Calculated properties

1. Ba2AlRuO6 (R-3m): r2SCAN net moment 0.00 μB/formula unit
2. NbOCl2 (C2/m): PBE net moment 0.00 μB/formula unit
3. KTa3S6 (R32): r2SCAN+rVV10 net moment 0.00 μB/formula unit
4. Mn2O3 (Ia-3): LDA net moment 7.01 μB/formula unit
5. Pt10NiPd (P2/m): HSE06 (remark: another spin order may be lower) net moment 4.55 μB/formula unit
6. RbBa3Ca12Nb16O48 (Fm-3): r2SCAN net moment 0.00 μB/formula unit
7. TiTa3Nb3Mo (Pmm2): r2SCAN+rVV10 net moment 0.00 μB/formula unit
8. Ca2PF (R-3m): r2SCAN net moment 0.00 μB/formula unit
9. ZrNbGa (I4/mmm): r2SCAN net moment 0.00 μB/formula unit
10. ZrGaGe (Cmcm): r2SCAN net moment 0.00 μB/formula unit
11. Cs2TlCu2Cl7 (I4/mmm): r2SCAN+rVV10 net moment 0.00 μB/formula unit
12. B20 CoSi (P213): MS2 net moment 0.00 μB/formula unit
13. TaO (Pm-3m): PBEsol net moment 0.00 μB/formula unit
14. pyrite-type RhSe2: revPBE+D3 net moment 0.00 μB/formula unit
15. Sc4Ir2Pt (R-3m): r2SCAN net moment 0.00 μB/formula unit
16. Cs3FeCl5 (Cmcm): r2SCAN+rVV10 (remark: the magnetic order is undecided) net moment 4.00 μB/formula unit